Calculated properties

According to r2SCAN, BaSiN2 (Cmce) has a unit cell volume of 487.7 Å³ and a number of formula units Z of 8.

At the SevenNet-0 (machine-learned potential) level, LaCoNiB2 (I-4m2, #119) shows a unit cell volume of 133.1 Å³ and a number of atoms in the cell of 10.

According to vdW-DF-C09, In2AgAu3Sn3 (P3m1, #156) has a unit cell volume (Z = 1) of 211.7 Å³.

At the r²SCAN+rVV10 level, RbAg2Sc3Te6 (C2/m, #12) shows a unit cell volume (Z = 2) of 739.2 Å³.